Q: What does GGA-PBEsol give for CrN₅Nb₂Ta₂ (space group #107) (remark: not the ground state)?
A: The volume of the unit cell is 203.6 Å³ and the number of atoms in the cell is 20.

Q: What does HSE give for CdHgSe2 (space group Cm)?
A: The volume of the unit cell is 467.7 Å³ and the number of atoms in the cell is 16.

Task: estimate the r²SCAN result for HgTe₂Zn (space group #115).
Answer: volume of the unit cell 127.5 Å³, number of formula units Z 1 and volume per atom 31.87 Å³

Task: estimate the GFN1-xTB (tight binding) result for chalcopyrite GaP₀.₅As₀.₅.
Answer: volume of the unit cell 370.6 Å³ and number of atoms in the cell 16

Q: What does r2SCAN+rVV10 give for cadmium germanium diarsenide (space group #115)?
A: The volume of the unit cell is 100.2 Å³ and the number of atoms in the cell is 4.

Q: What does r2SCAN+rVV10 give for Se₅Sn₂Sr₃ (space group #12)?
A: The volume of the unit cell is 586.0 Å³ and the number of formula units Z is 2.

Q: What does r2SCAN+rVV10 give for beta-gallium sesquiselenide (space group #9)?
A: The volume of the unit cell is 492.4 Å³ and the number of formula units Z is 4.

Task: estimate the r²SCAN result for Al₃IrY₂ (space group #194).
Answer: volume of the unit cell (12 atoms) 229.0 Å³